First-principles data

Cs2BeBr4 [Pnma]
functional: r2SCAN+rVV10
energy above the ground-state hull: 0.0 meV/atom
E_coh per atom: 3.38 eV per atom
ρ: 4.09 g/cm^3

CsMgVCl6 [C2]
functional: r2SCAN+U+rVV10
energy above the ground-state hull: 35 meV/atom
ρ: 2.59 g/cm^3